{"compound": "CsRbEu2Sb2", "space_group": "P4mm", "method": "r²SCAN+U", "mean spins with what they induce (Eu) [μB]": 6.95}